| formula | symmetry | functional | cell volume V (Z = 2) [Å³] |
|---|---|---|---|
| AuZn5 | Cm | r2SCAN | 176.2 |